r²SCAN predicts that Zn3Pt5La2 (space group Ibam, #72) has a unit cell volume of 770.4 Å³ and a number of formula units Z of 4.
PET-OMat-S (machine-learned potential) gives WRu3 (space group Pmmm) a unit cell volume (Z = 1) of 57.66 Å³ and a volume per atom of 14.41 Å³.
PBEsol predicts that monoclinic CoGe (space group C2/m, #12) has a unit cell volume of 206.3 Å³ and a number of formula units Z of 8.
r²SCAN predicts that Ga2S2Te (space group I41md) has a unit cell volume of 519.7 Å³ and a number of formula units Z of 4.